Calculated properties

Ta4Co7RuAl4 in P-43m by r²SCAN (remark: another spin order may be lower) -> magnetic moment 7.00 μB per formula unit
orthorhombic BaCo$_{2}$As$_{4}$ in Fddd by GGA-PBE (remark: another spin order may be lower) -> total spin moment 1.01 μB/formula unit
V9Zn in Cmmm by r²SCAN (remark: the magnetic order is undecided) -> magnetic moment 0.00 μB per formula unit
orthorhombic Rb$_{4}$CoO$_{2}$F$_{3}$ in Cmmm by r²SCAN -> total magnetic moment 0.00 μB per formula unit
LaCo2Al2B in P4/mmm by r²SCAN -> net moment 1.57 μB/formula unit
tetragonal SrTa$_{2}$Nb$_{2}$O$_{6}$ in P4/mmm by r²SCAN -> total spin moment 0.00 μB per formula unit
monoclinic TaNCl$_{2}$ in P2$_{1}$/m by r2SCAN+rVV10 -> net magnetic moment 0.00 μB per formula unit
orthorhombic Ru$_{2}$SnTe in Pmn2$_{1}$ by r2SCAN+rVV10 (remark: the magnetic order is undecided) -> net moment per formula unit 0.00 μB
hexagonal ScAl$_{3}$N$_{4}$ in P6$_{3}$mc by r²SCAN -> net moment per formula unit 0.00 μB
monoclinic Co$_{3}$PtPd$_{3}$Al in C2/c by BEEF-vdW (remark: another spin order may be lower) -> net magnetic moment 5.72 μB per formula unit
monoclinic NaGe$_{3}$SbTe$_{5}$ in Cm by r2SCAN+rVV10 -> magnetic moment 0.00 μB/formula unit
tetragonal MnNi$_{3}$Pt in I4mm by r²SCAN (remark: not the ground state) -> magnetic moment 6.51 μB per formula unit